Calculated properties

Q: What does PBEsol give for D022 NbAl3 in I4/mmm?
A: The cell volume (8 atoms) is 125.2 Å³ and the volume per atom is 15.65 Å³.

Q: What does PBE give for L10 NiPt?
A: The cell volume is 26.80 Å³ and the number of atoms in the cell is 2.

Q: What does r2SCAN give for barium hexafluoropalladate(IV) in R-3m?
A: The cell volume (hexagonal axes, Z = 3) is 347.5 Å³ and the volume per atom is 14.48 Å³.

Q: What does SevenNet-l3i5 (machine-learned potential) give for Ta3Zr2CN4 in P3m1?
A: The cell volume is 116.5 Å³ and the number of formula units Z is 1.

Task: estimate the r2SCAN+U+rVV10 result for CaNi2O5 in P-1.
Answer: cell volume 175.7 Å³ and number of formula units Z 2

Task: estimate the WC result for InAlNSb in R3m.
Answer: cell volume (hexagonal axes) 261.6 Å³ and number of formula units Z 3

Q: What does PBEsol give for Ag3Au3Zn4 in C2/m?
A: The cell volume (Z = 2) is 311.0 Å³.

Task: estimate the r2SCAN+U result for Ca3Co2Si4O14 in Cm.
Answer: cell volume 617.3 Å³ and number of atoms in the cell 46

Q: What does r2SCAN+D4 give for ZrGeTe3 in Pnma?
A: The cell volume (20 atoms) is 646.8 Å³.

Task: estimate the r2SCANh result for AlSiCN in P3m1.
Answer: cell volume 41.28 Å³ and number of atoms in the cell 4

Q: What does SevenNet-l3i5+D3(BJ) (machine-learned potential) give for MgCd3Zn2Te6 in P3m1?
A: The cell volume (Z = 1) is 388.1 Å³ and the volume per atom is 32.34 Å³.

Q: What does r2SCAN give for Cd3Al2Si3O12 garnet?
A: The cell volume is 1653 Å³ and the number of atoms in the cell is 160.

Task: estimate the PBE+D3(BJ) result for LuCuH2F2 in R3m.
Answer: cell volume (hexagonal axes) 234.7 Å³, number of formula units Z 3 and volume per atom 13.04 Å³

Task: estimate the HSE06 result for Cu2MgGeTe4 in I-42m.
Answer: cell volume (Z = 2) 458.2 Å³

Q: What does r2SCAN give for Zr4PtCu3 in Pmm2?
A: The cell volume is 144.1 Å³ and the number of formula units Z is 1.

Q: What does r2SCAN give for Sn2SiGeSe8 in Pmmm?
A: The cell volume is 305.0 Å³ and the number of formula units Z is 1.

Task: estimate the r2SCAN result for TiMo5Ge2 in P-4m2.
Answer: cell volume 120.2 Å³ and number of formula units Z 1

Q: What does HSE06 give for Nb2Pd in I4/mcm?
A: The cell volume (Z = 4) is 207.0 Å³ and the volume per atom is 17.25 Å³.

Q: What does PBEsol give for Ti2CuAs4 in P-4m2?
A: The cell volume (Z = 1) is 114.8 Å³ and the volume per atom is 16.40 Å³.

Q: What does PET-OMat-S (machine-learned potential) give for Hf3V3Al6C10 in P-3m1?
A: The cell volume is 243.4 Å³ and the number of formula units Z is 1.

Task: estimate the r2SCAN result for BaHgSbH in P4/nmm.
Answer: cell volume 201.8 Å³ and number of formula units Z 2

Q: What does HSE06+D3 give for Ga12OS11 in P321?
A: The cell volume (48 atoms) is 974.9 Å³ and the volume per atom is 20.31 Å³.

Q: What does PBEsol give for β-mercury(II) sulfide?
A: The cell volume is 203.6 Å³ and the number of atoms in the cell is 8.

Q: What does SCAN give for willemite-II trisilicon tetranitride?
A: The cell volume is 266.2 Å³ and the number of formula units Z is 4.

Task: estimate the r2SCAN result for GaZr2SbO8 in Immm.
Answer: cell volume (Z = 2) 285.1 Å³ and volume per atom 11.88 Å³

Q: What does PBEsol give for In5AlSb6 in P3m1?
A: The cell volume is 404.3 Å³, the number of formula units Z is 1 and the volume per atom is 33.69 Å³.

Q: What does r2SCAN+rVV10 give for Rb2CdO2 in Pbcn?
A: The cell volume is 414.4 Å³ and the number of formula units Z is 4.

Task: estimate the PBEsol result for Sc2Co3Au4 in Fmmm.
Answer: cell volume (36 atoms) 550.8 Å³

Task: estimate the PET-OMat-S (machine-learned potential) result for MnCo2Ni in Pmma.
Answer: cell volume (Z = 2) 87.78 Å³

Q: What does PBEsol give for rhombohedral LaFeO3 in R-3c (remark: doubtful)?
A: The cell volume (hexagonal axes, 30 atoms) is 334.5 Å³.

Q: What does TM give for rubidium hexafluorotantalate(V) in Fm-3m?
A: The cell volume is 826.4 Å³ and the number of atoms in the cell is 32.

Task: estimate the r2SCAN-L result for Mo5Ge3 in P63/mcm.
Answer: cell volume 245.4 Å³, number of atoms in the cell 16 and volume per atom 15.34 Å³